DFT results

film of In on In<sub>2</sub>AsP(001)
functional: r²SCAN with HSE06 band edges
remark: this method failed a lab check: a barrier's change between two contacts on one III–V crystal; this method failed a lab check: a barrier's change between two nitrides or other such compounds on Si or Ge
electron injection barrier: 0.0939 eV
hole injection barrier: 0.657 eV

film of TiN(100) on Sr<sub>2</sub>NI(10-14)
functional: r²SCAN+rVV10 with HSE06 band edges
remark: this method failed a lab check: a barrier's change between two metals on one substrate
electron injection barrier: 0.392 eV
hole injection barrier: 2.41 eV

film of YAg on AlGaN<sub>2</sub>(0001)
functional: r²SCAN with HSE06 band edges
remark: this method failed its lab check
electron injection barrier: 0.06 eV
hole injection barrier: 4.12 eV

film of Au(111) on SrMoO<sub>4</sub>(112)
functional: r²SCAN+rVV10 with HSE06 band edges
remark: this method failed a lab check: a barrier's change between two metals on one substrate
electron injection barrier: 1.71 eV
hole injection barrier: 3.47 eV